Computed values

crystal; symmetry; functional; superconducting Tc within the isotropic approximation to Eliashberg theory [K]
tetragonal Al5Si; #123; isotropic Eliashberg theory in PBEsol; 5.9